Q: What does r2SCAN give for tetragonal CaEuH2Br2 (space group P4mm)?
A: The Eu magnetic moment is 6.70 μ_B.

Task: estimate the r²SCAN+U result for Fe3Cr2V(PO4)6 (space group P1).
Answer: V magnetic moment -1.47 μ_B

Q: What does r2SCAN give for MgTi5Co6 (space group Immm)?
A: The Mg magnetic moment is -0.06 μ_B.

Q: What does r²SCAN+rVV10 give for triclinic C16H13Cl5CoN4 (space group P-1)?
A: The Co magnetic moment is 2.49 μ_B.

Q: What does r2SCAN give for monoclinic Rb4AmO4 (space group C2/m)?
A: The Am magnetic moment is 4.64 μ_B.

Q: What does r²SCAN+U give for monoclinic K2NpCl7 (space group C2/c)?
A: The Np magnetic moment is 2.22 μ_B.

Q: What does r2SCAN give for orthorhombic V3FeRh4 (space group Pmc21)?
A: The Fe magnetic moment is 3.11 μ_B.

Task: estimate the r2SCAN result for CaTaNb2O8 (space group Cmmm).
Answer: Nb magnetic moment 0.23 μ_B

Task: estimate the r2SCAN result for orthorhombic ZrVFe (space group Imma).
Answer: Zr magnetic moment -0.19 μ_B, V magnetic moment -1.11 μ_B and Fe magnetic moment 2.26 μ_B

Q: What does r2SCAN give for tetragonal CoNiGa2 (space group P4/mmm)?
A: The Co magnetic moment is 1.10 μ_B and the Ni magnetic moment is 0.18 μ_B.

Task: estimate the r²SCAN+U result for BiCrBO5 (space group C2/c).
Answer: Cr magnetic moment 1.84 μ_B

Q: What does r²SCAN+U give for orthorhombic AlCrF5 (space group Immm)?
A: The Cr magnetic moment is 3.12 μ_B.

Task: estimate the r2SCAN result for tetragonal NbMnPd6 (space group P4/mmm).
Answer: Mn magnetic moment 4.28 μ_B

Task: estimate the r²SCAN+rVV10 result for monoclinic Rb2CeScSe4 (space group P2/m).
Answer: Ce magnetic moment 1.00 μ_B

Q: What does r2SCAN give for cubic VIrAl2 (space group Fm-3m)?
A: The V magnetic moment is 2.26 μ_B and the Ir magnetic moment is 0.13 μ_B.

Q: What does r2SCAN give for orthorhombic LiNpSb2O8 (space group Cmmm)?
A: The Np magnetic moment is 1.78 μ_B.

Q: What does r²SCAN+U+rVV10 give for tetragonal CuMoTeO6 (space group P-421m)?
A: The Cu magnetic moment is 0.76 μ_B.

Task: estimate the r²SCAN+rVV10 result for Pa2ICl8 (space group C2/m).
Answer: Pa magnetic moment 0.43 μ_B

Q: What does r²SCAN+U give for triclinic FeTi3Sn2(PO4)6 (space group P1)?
A: The Fe magnetic moment is 3.44 μ_B.

Task: estimate the r²SCAN+rVV10 result for monoclinic C32H22CuF2N6S4 (space group C2/m).
Answer: Cu magnetic moment 0.41 μ_B and S magnetic moment 0.05 μ_B

Q: What does r2SCAN give for BaLa(BO3)2 (space group R-3)?
A: The O magnetic moment is 0.11 μ_B.

Task: estimate the r²SCAN+U+rVV10 result for trigonal KCaVCl6 (space group P-31c).
Answer: V magnetic moment 1.76 μ_B

Task: estimate the r2SCAN result for orthorhombic NiSbSe (space group Pmn21).
Answer: Ni magnetic moment 0.23 μ_B and Se magnetic moment 0.03 μ_B

Q: What does r2SCAN give for orthorhombic Y2Cu2Al (space group Immm)?
A: The Y magnetic moment is 0.08 μ_B.